Ta$_2$O$_5$–Al$_2$O$_3$–ZrO$_2$ glass (43.2 mol% Ta$_2$O$_5$, 26.3 mol% Al$_2$O$_3$, 30.5 mol% ZrO$_2$) by r2SCAN+rVV10 (remark: a learned potential made the glass; this method failed its lab check; its conductivities tend to be low) → AF thermal conductivity at 300 K 0.757 W/(m·K), thermal diffusivity (300 K) 0.329 mm²/s
amorphous C51H49 at 1.513 g/cm³ by r2SCAN+rVV10 (remark: a learned potential made the glass; this method failed its lab check; its conductivities tend to be low) → AF thermal conductivity at 300 K 0.694 W/(m·K), thermal diffusivity (300 K) 0.398 mm²/s
Si$_{0.44}$Al$_{0.33}$Ca$_{0.23}$O$_{0.64}$N$_{0.64}$ glass by r2SCAN+rVV10 (remark: a learned potential made the glass; this method failed its lab check; its conductivities tend to be low) → AF thermal conductivity at 300 K 1.09 W/(m·K), thermal diffusivity (300 K) 0.506 mm²/s
Al$_2$O$_3$–HfO$_2$–SiO$_2$ glass (25 mol% Al$_2$O$_3$, 37.5 mol% HfO$_2$, 37.5 mol% SiO$_2$) by r2SCAN+rVV10 (remark: a learned potential made the glass; this method failed its lab check; its conductivities tend to be low) → AF thermal conductivity at 300 K 0.790 W/(m·K), thermal diffusivity (300 K) 0.354 mm²/s
As$_{21}$Sb$_{16}$Te$_{13}$Se$_{50}$ glass (at.%) by r2SCAN+rVV10 (remark: a learned potential made the glass; this method failed its lab check; its conductivities tend to be low) → AF thermal conductivity at 300 K 0.148 W/(m·K), thermal diffusivity (300 K) 0.113 mm²/s
Si$_{0.53}$Y$_{0.24}$Zr$_{0.23}$O$_{1.14}$N$_{0.49}$ glass by r2SCAN+rVV10 (remark: a learned potential made the glass; this method failed its lab check; its conductivities tend to be low) → AF thermal conductivity at 300 K 0.809 W/(m·K), thermal diffusivity (300 K) 0.377 mm²/s
C$_{64}$Si$_{36}$ glass (2.861 g/cm3) by r2SCAN+rVV10 (remark: a learned potential made the glass; this method failed its lab check; its conductivities tend to be low) → AF thermal conductivity at 300 K 1.30 W/(m·K), thermal diffusivity (300 K) 0.618 mm²/s
Hf$_{0.8}$Al$_{0.15}$Zr$_{0.05}$O$_{1.24}$N$_{0.46}$ glass by r2SCAN+rVV10 (remark: a learned potential made the glass; this method failed its lab check; its conductivities tend to be low) → AF thermal conductivity at 300 K 0.817 W/(m·K), thermal diffusivity (300 K) 0.327 mm²/s
SiO$_2$–MgO glass (68 mol% SiO$_2$, 32 mol% MgO) by r2SCAN+rVV10 (remark: a learned potential made the glass; this method failed its lab check; its conductivities tend to be low) → AF thermal conductivity at 300 K 1.02 W/(m·K), thermal diffusivity (300 K) 0.515 mm²/s
SiO$_2$–Li$_2$O–B$_2$O$_3$ glass (67.5 mol% SiO$_2$, 21.9 mol% Li$_2$O, 10.6 mol% B$_2$O$_3$) by r2SCAN+rVV10 (remark: a learned potential made the glass; this method failed its lab check; its conductivities tend to be low) → AF thermal conductivity at 300 K 0.882 W/(m·K), thermal diffusivity (300 K) 0.445 mm²/s
Si$_{0.79}$Al$_{0.12}$Zr$_{0.09}$O$_{0.5}$N$_{0.96}$ glass by r2SCAN+rVV10 (remark: a learned potential made the glass; this method failed its lab check; its conductivities tend to be low) → AF thermal conductivity at 300 K 1.16 W/(m·K), thermal diffusivity (300 K) 0.557 mm²/s
SnO$_2$-ZnO glass (molar ratio 79:21) by r2SCAN+rVV10 (remark: a learned potential made the glass; this method failed its lab check; its conductivities tend to be low) → AF thermal conductivity at 300 K 0.794 W/(m·K), thermal diffusivity (300 K) 0.321 mm²/s
B$_{68}$N$_{32}$ glass (at.%, 3.021 g/cm3) by r2SCAN+rVV10 (remark: a learned potential made the glass; this method failed its lab check; its conductivities tend to be low) → AF thermal conductivity at 300 K 2.19 W/(m·K), thermal diffusivity (300 K) 0.835 mm²/s
Al$_2$O$_3$–SiO$_2$–Ta$_2$O$_5$ glass (48.4 mol% Al$_2$O$_3$, 41.3 mol% SiO$_2$, 10.3 mol% Ta$_2$O$_5$) by r2SCAN+rVV10 (remark: a learned potential made the glass; this method failed its lab check; its conductivities tend to be low) → AF thermal conductivity at 300 K 0.996 W/(m·K), thermal diffusivity (300 K) 0.447 mm²/s